First-principles data

formula & symmetry & functional & elastic constant (C46) [GPa] \\
\hline
MnH2C6O4S & C2/c, no. 15 & r2SCAN+rVV10 & -4.0 \\
CdZnTe2 & Cm & r2SCAN+rVV10 & -1.2 \\